Within HSE06 hybrid DFT, ZnBe4S5 [P3m1] is found to have a magnetic moment per formula unit of 0.00 μB.

Cd2ZnSe3 [Imm2] was studied in HSE06 hybrid DFT, where its magnetic moment per formula unit equals 0.00 μB.

Nb2OsB2 [P4/mnc] was studied in DFT (PBEsol), where its magnetic moment per formula unit equals 0.00 μB.

NaFe2S4 [P2/m] was studied in HSE06 hybrid DFT (remark: another spin order may be lower), where its magnetic moment per formula unit equals 3.00 μB.

Zr6FeSn2 [P-62m] was studied in r2SCAN meta-GGA, where its magnetic moment per formula unit equals 0.00 μB.

CrCoGe [P63/mmc] was studied in r2SCAN meta-GGA (remark: other calculations of this phase find no net moment), where its magnetic moment per formula unit equals 3.37 μB.

MgAl2TiN4 [Pmn21] was studied in r2SCAN meta-GGA, where its magnetic moment per formula unit equals 0.00 μB.

Within r2SCAN meta-GGA, In2SiO5 [C2/c] is found to have a magnetic moment per formula unit of 0.00 μB.